First-principles data

HSE06+D3 predicts that tin(IV) sulfide (space group P21/c) has a unit cell volume (12 atoms) of 352.1 Å³.
r²SCAN predicts that Al2BaPt2 (space group I4/mmm) has a unit cell volume (Z = 2) of 216.9 Å³ and a volume per atom of 21.69 Å³.
r²SCAN predicts that O3PtSr (space group Cmcm) has a unit cell volume of 249.2 Å³ and a number of formula units Z of 4.
PET-OMATPES (a learned potential that was trained on r2SCAN), at its own relaxed structure and not DFT's predicts that antimony(III) fluoride (space group Ama2) has a unit cell volume of 249.3 Å³ and a number of formula units Z of 4.
HSE06 predicts that Ag3In2Sn3 (space group R-3m) (remark: doubtful: it relaxed to a cell whose proportions differ from the given one's by over 8%) has a unit cell volume (hexagonal axes, Z = 3) of 553.4 Å³ and a volume per atom of 23.06 Å³.
r2SCAN+SOC predicts that MoTi (space group Cmmm) has a unit cell volume (Z = 2) of 63.22 Å³.
r²SCAN predicts that La2MgO12Ru2Sr4 (space group P4/nmm) has a unit cell volume (Z = 2) of 572.9 Å³ and a volume per atom of 13.64 Å³.
PBE gives IrNi3Si4 (space group Pm) a unit cell volume (Z = 1) of 103.1 Å³.
PET-MAD-S 1.6 (machine-learned potential) predicts that NaCl-type zinc telluride has a unit cell volume (8 atoms) of 188.4 Å³ and a volume per atom of 23.55 Å³.
r²SCAN predicts that Mo4C3 (space group Cmmm) has a unit cell volume (14 atoms) of 156.2 Å³.
PBE+U gives CuMn2Co3O8 (space group R-3m) a unit cell volume (hexagonal axes, Z = 3) of 430.9 Å³ and a volume per atom of 10.26 Å³.
r²SCAN predicts that AuO6Ru2Y (space group P4/nbm) has a unit cell volume of 232.6 Å³ and a number of formula units Z of 2.
PET-OMat-S+D3(BJ) (machine-learned potential) gives Ga2In2SSe3 (space group P3m1) a unit cell volume of 208.6 Å³ and a number of formula units Z of 1.
r2SCAN+rVV10 predicts that Ag2MgSiTe4 (space group I-42m) has a unit cell volume of 492.8 Å³ and a number of atoms in the cell of 16.
r2SCAN+rVV10 gives InSb3Te6 (space group P21/m) a unit cell volume of 682.6 Å³, a number of atoms in the cell of 20 and a volume per atom of 34.13 Å³.
r²SCAN gives GaHf2Rh4Sb (space group P4/mmm) a unit cell volume (8 atoms) of 128.2 Å³ and a volume per atom of 16.03 Å³.
r²SCAN gives CaCdF4 (space group I41/amd) a unit cell volume (Z = 4) of 317.8 Å³.
PBEsol predicts that Ag6MgPd (space group Fmmm) has a unit cell volume (Z = 4) of 524.7 Å³ and a volume per atom of 16.40 Å³.
PET-OMAD-S (machine-learned potential) gives Pt5Al (space group Cmmm) a unit cell volume (12 atoms) of 176.4 Å³ and a volume per atom of 14.70 Å³.
HSE06 gives strontium metagermanate (space group Pm-3m) a unit cell volume of 54.70 Å³ and a number of formula units Z of 1.
PBEsol gives AgBr3 (space group R-3m) a unit cell volume (hexagonal axes, 12 atoms) of 361.7 Å³.
HSE06 gives PbPt3Sn2 (space group R32) a unit cell volume (hexagonal axes) of 747.4 Å³ and a number of atoms in the cell of 36.
PBE gives Ba2AsBr (space group R-3m) a unit cell volume (hexagonal axes) of 473.8 Å³ and a number of atoms in the cell of 12.
PBE gives HfN2Zr (space group P-6m2) a unit cell volume of 47.73 Å³ and a number of formula units Z of 1.